DFT results

## Ac2MnTcO6 in Pmna, #53
r2SCAN results
net moment: 2.0 μB per formula unit

## K6OTe2 in Fm-3m, #225
r2SCAN+rVV10 results
magnetic moment: 0.00 μB per formula unit

## Mn3Al4 in Immm, #71
revTPSS results
total spin moment per formula unit: 0.00 μB

## K3I6Br in C2/m, #12
r2SCAN+rVV10 results
magnetic moment: 0.00 μB/formula unit

## Fe4TiMnO8 in Imm2, #44
r2SCAN results
remark: another spin order may be lower
total spin moment per formula unit: 4.14 μB

## Ag2CuF4 in Cmce, #64
PBEsol results
remark: other calculations of this phase find no net moment
net magnetic moment: 1.00 μB/formula unit

## Na2FeO4 in Fd-3m
r2SCAN results
net magnetic moment: 0.00 μB/formula unit

## Mn2Rh3Ge in P-3m1
BEEF-vdW results
net moment: 8.99 μB per formula unit

## HfTiZrNbO8 in P2, #3
WC results
remark: another spin order may be lower
magnetic moment: 0.64 μB/formula unit

## CoS2O5 in C2/c, #15
PBE+U results
magnetic moment: 0.00 μB/formula unit

## antiperovskite La3AlN in Pm-3m, #221
r2SCAN+rVV10 results
total spin moment: 0.00 μB per formula unit

## TiV2S6 in P-31m, #162
HSE06 results
remark: another spin order may be lower
magnetic moment: 2.08 μB per formula unit